Formula; Symmetry; Method; Reflectance (450 nm) [%]; Reflectance (550 nm) [%]; Reflectance (633 nm) [%]; Reflectance (650 nm) [%]
TiRhAu2; #129; r2SCAN meta-GGA; 62; 55; 54; 53
CaLaCu2; #38; r2SCAN meta-GGA; 47; 53; 59; 61
SrMgGa2Si; #44; r2SCAN meta-GGA; 58; 52; 49; 48
MgCu8Ga3; P3m1; r2SCAN meta-GGA; 65; 73; 77; 76